{"formula": "Ag2CdGeTeSe3", "sg": "Cm, No. 8", "case": "Co-for-Ge substitution", "xc": "DD-RSH-CAM", "E(1-/2-) - E_VBM [eV]": 0.55, "E_CBM - E(1-/2-) [eV]": 0.37}
{"formula": "hexagonal La2O3", "sg": "P-3m1", "case": "Hf on La's site next to N on O's site", "xc": "DFT-HSE06", "remark": "Hf_La–N_O(+5) may not be converged", "E(5+/3+) - E_VBM [eV]": 1.59, "E_CBM - E(5+/3+) [eV]": 3.72}
{"formula": "alpha-Sr3(PO4)2", "sg": "R-3m", "case": "Sr vacancy, site 6c at 0 0 0.21", "xc": "DFT-HSE06", "E(0/1-) - E_VBM [eV]": 0.74, "E_CBM - E(0/1-) [eV]": 6.70, "E(1-/2-) - E_VBM [eV]": 0.88, "E_CBM - E(1-/2-) [eV]": 6.56}
{"formula": "orthorhombic Al2Mo3O12", "case": "H at an interstitial site", "xc": "DD-RSH-CAM", "E(1+/0) - E_VBM [eV]": 4.86, "E_CBM - E(1+/0) [eV]": 2.61, "E(0/1-) - E_VBM [eV]": 7.15, "E_CBM - E(0/1-) [eV]": 0.32}
{"formula": "BaCaMgSbP", "sg": "Cmc21, No. 36", "case": "La-for-Ca substitution", "xc": "DFT-HSE06", "E(1+/0) - E_VBM [eV]": 1.28, "E_CBM - E(1+/0) [eV]": 0.02}
{"formula": "n = 2 Ruddlesden–Popper Sr3Ti2O7", "case": "Al-for-Ti substitution", "xc": "DFT-HSE06", "E(1+/1-) - E_VBM [eV]": 0.75, "E_CBM - E(1+/1-) [eV]": 2.71}
{"formula": "IrV3O9", "sg": "C2/c", "case": "interstitial V", "xc": "DFT-HSE06", "E(2+/1+) - E_VBM [eV]": 0.30, "E_CBM - E(2+/1+) [eV]": 1.37}
{"formula": "amorphous Al2O3", "case": "N on O's site, mean over sites", "xc": "DFT-HSE06", "remark": "this method failed its lab check; a learned potential made the glass", "E(1+/0) - E_VBM [eV]": 1.53, "E_CBM - E(1+/0) [eV]": 3.93, "E(0/1-) - E_VBM [eV]": 2.39, "E_CBM - E(0/1-) [eV]": 3.07}
{"formula": "tetradymite-type Bi2TeSe2", "case": "N-for-Se substitution", "xc": "DFT-HSE06", "E(3+/1-) - E_VBM [eV]": 0.30, "E_CBM - E(3+/1-) [eV]": 0.89}
{"formula": "MgSn2O3 (magnesium tin oxide)", "sg": "Pnma, No. 62", "case": "Sn-on-Mg antisite defect", "xc": "r2SCAN with HSE06 band edges", "E(2+/0) - E_VBM [eV]": 0.58, "E_CBM - E(2+/0) [eV]": 1.05, "E(0/2-) - E_VBM [eV]": 1.57}
{"formula": "SrCaMgSbAs", "sg": "Cmc21, No. 36", "case": "La-for-Ca substitution", "xc": "r2SCAN+rVV10 with HSE06 band edges", "E(1+/0) - E_VBM [eV]": 1.54, "E_CBM - E(1+/0) [eV]": 0.02}
{"formula": "6H-ZnS", "case": "S-on-Zn antisite defect, 2a site at (0, 0, 0)", "xc": "DFT-HSE06", "E(2+/1+) - E_VBM [eV]": 0.42, "E_CBM - E(2+/1+) [eV]": 2.97, "E(1+/0) - E_VBM [eV]": 0.56, "E_CBM - E(1+/0) [eV]": 2.83, "E(0/1-) - E_VBM [eV]": 2.03, "E_CBM - E(0/1-) [eV]": 1.36}